Simulation summary

When C1 F2 In2 (#166) is calculated with r²SCAN+D3(BJ), the mean atomic volume is 14.1 A^3/atom.
When the (101) face of titanium oxysulfate (#62) (terminated by O over 2 O and S) is calculated with DFT (r2SCAN), the filled surface-state position with respect to the VB maximum is 0.80 eV, the energy of the lowest unoccupied surface state below the CBM is 0.13 eV and the direction-averaged surface stress (tensile positive) is 1.8 N/m.
When Hg2Pt2Ga (Immm) is calculated with PET-MAD-S 1.6 (machine-learned potential), the lowest optical-branch frequency at the BZ center (negative for an imaginary mode) is 45.73 cm^-1.
We ran r²SCAN shifted to the HSE06 gap on Ba1 Mg1 Mo2 O8 (#164) and found that its RI at 589 nm (polarization ⊥ c) is 1.89 and its index of refraction for c-polarized light (589 nm) is 1.88.